{"formula": "AlB2-type YB2", "xc": "r²SCAN", "cell volume V [Å³]": 36.43, "number of formula units Z": 1}